formula; symmetry; method; G_VRH [GPa]; Young's modulus E in the Hill approximation [GPa]; Hill-averaged Poisson ratio; aggregate compressional wave velocity V_P [km s⁻¹]; transverse elastic wave velocity in the polycrystal [km s⁻¹]; Debye temperature from elastic wave velocities [K]
Al2Mo3Ti3; Pmm2, No. 25; MACE-MPA-0 (machine-learned potential); 85.00; 219.5; 0.291; 6.701; 3.637; 482.7